DFT results

Within r2SCAN, CoBiSb (Pmn2₁) is found to have a modulus of rigidity (G) of 53.9 GPa, a Young's modulus (Y) of 136 GPa, a transverse contraction ratio of 0.26, a density of 10 g cm⁻³, a bulk modulus of elasticity of 93.9 GPa and a universal elastic anisotropy index of 1.7.
Within PBEsol, Se_Sb in K₂AgSb (Cmcm) (25% Se substitution) is found to have a theoretical widest band gap in the vicinity of the Fermi level of 1.024 eV and a theoretical energy gap between occupied and unoccupied states of 0.000 eV.
C₈H₁₈N₃S₃V (P2₁) was studied in r²SCAN+rVV10, where its average volume per atom equals 9.4 Å³ per atom.
Within r²SCAN+rVV10, Pb₂GeS₄ (P2₁/c) is found to have a 6s orbital population per Pb atom (occupied states) of 1.9, a DOS-weighted average of E − E_VBM over occupied Pb 6s states of -6.70 eV, a 6p orbital population per Pb atom (occupied states) of 1.5, a 4s orbital population per Ge atom (occupied states) of 1.2, a DOS-weighted average of E − E_VBM over occupied Ge 4s states of -9.99 eV and a 4p orbital population per Ge atom (occupied states) of 2.2.
Y₂MgSnN (P4/mmm) was studied in r2SCAN, where its E_form equals -1.06 eV per atom.
Within r2SCAN, a (001) slab of C49 HfGe₂ (terminated by half a layer of HfGe₂ over HfGe₂) is found to have a scalar surface stress ½ Tr f (positive if tensile) of 2.1 N/m.
Ca₅Cu₆O₁₂ (P2/c) was studied in PBEsol+DMFT at 600 K, paramagnetic, where its instantaneous local moment (DFT+DMFT) equals 0.938 μB, its local magnetic moment at long times in dynamical mean-field theory equals 0.82 μB and its energy gap from paramagnetic DMFT equals 0.0 eV.
Within r2SCAN, NiRh₂B₂ (C2/c) is found to have a Ni 3d partial density of states at the Fermi level per eV per Ni atom of 0.57, a Rh 4d partial density of states at the Fermi level per eV per Rh atom of 0.82 and a B 2p partial density of states at the Fermi level per eV per B atom of 0.15.
a-Y₀.₄Sc₀.₂₉La₀.₁₇Zr₀.₁₄O₁.₅₇ was studied in r²SCAN+rVV10 (remark: a learned potential made the glass), where its density equals 5.093 g cm⁻³, its Young's modulus (Y) equals 115.688 GPa, its avg. CN of cations equals 6.162, its average bond distance equals 2.252 angstrom and its ΔE_form equals -3.786 eV per atom.
Ce₂Rh₂Ga (P1̄) was studied in r2SCAN, where its d ln M/d ln V equals 9.78 and its bulk modulus of elasticity equals 85.8 GPa.
Within r2SCAN, Ca₃Au₂ (P4/mbm) is found to have a lightness (L*) of 87, a CIELAB a* of -2, a color parameter b* of 9 and a chroma C* of 10.
Within r2SCAN, Mn5Ru6Ge (Cmmm) is found to have an average volume per atom of 13.4 Å³ per atom.
Bi2ZnB2O7 (Pba2) was studied in r2SCAN (remark: signs depend on the cell's orientation), where its optical-phonon contribution to the Pockels tensor element r23 equals 1.17 pm/V, its optical-phonon contribution to the Pockels tensor element r33 equals 1.42 pm/V, its optical-phonon contribution to the Pockels tensor element r51 equals 1.31 pm/V, its optical-phonon contribution to the Pockels tensor element r13 equals 0.77 pm/V and its optical-phonon contribution to the Pockels tensor element r42 equals 0.16 pm/V.
14H-SiC was studied in HSE06 (remark: or more), where its maximum eigenvalue of the electron effective mass tensor at the HSE06 level equals 50 mₑ.
KNaMnBr4 (P21/m) was studied in r²SCAN+U+rVV10, where its energy above the hull (EAH) equals 64 meV atom⁻¹ and its density equals 3.35 g cm⁻³.
A randomly substituted solid solution of GdTi₀.₃₇₅Al₀.₆₂₅O₃ (Pnma) was studied in r²SCAN+U, where its E_form equals -3.60 eV per atom.
A (010) slab of GaAlAsSb (Pmc2₁) (thickness t = 21.6 Å) was studied in HSE12s, where its theoretical E_gap equals 0.91 eV.
Within r²SCAN+rVV10, CsYbS₂ (R3̄m) is found to have a cesium electric field gradient (Vzz) of -18.4 ×10²¹ V/m², an EFG asymmetry parameter η at the Cs site of 0.00, a magnitude of e²qQ/h at the Cs site of 1.53 MHz, a highest NQR transition frequency for Cs of 0.328 MHz, a sulfur electric field gradient (Vzz) of 1.73 ×10²¹ V/m² and an EFG asymmetry parameter η at the S site of 0.10.
Within r²SCAN+rVV10, a (100) slab of A15 V₃Ir (Pm3̄n) is found to have a specific surface energy of 3.51 J m⁻².
Within r2SCAN, ZrFe₆Ge₄ (R3̄m) is found to have a total magnetic moment per atom of 0.00 Bohr magnetons per atom.
Within r2SCAN, Ca₂Mg₂Zn₁₅ (R3̄m) is found to have a modulus of rigidity (G) of 43.4 GPa, a Young's modulus (Y) of 109 GPa, a transverse contraction ratio of 0.25, a density of 5.90 g cm⁻³, a bulk modulus of elasticity of 72.2 GPa and a universal elastic anisotropy index of 0.14.
FeSeO₄·H₂O (C2/c) was studied in r²SCAN+U shifted to the HSE06 gap, where its optical absorption edge at 1 μm⁻¹ (direct transitions only) equals 3.82 eV, its theoretical absorption onset energy minus bandgap equals 0.81 eV, its optical absorption edge at 10 μm⁻¹ (direct transitions only) equals 5.48 eV, its α at 589 nm (direct transitions only) equals 0.00 per μm and its ideal solar cell efficiency for a 0.5 μm thick absorber with direct absorption only equals 0.8 %.
The 121Sb Mössbauer spectrum of Tl2Mn2SbSe6 (C2/m) was studied in r²SCAN+rVV10, where its Sb Mössbauer shift δ (w.r.t. InSb) equals -5.18 mm/s, its nuclear quadrupole coupling constant of antimony equals 0.51 mm/s, its antimony electric field gradient (Vzz) equals -1.16 ×10²¹ V/m² and its EFG asymmetry parameter η at the Sb site equals 0.35.
ScZr₁₁ (P6/mmm) was studied in r2SCAN, where its average volume per atom equals 23.4 Å³ per atom.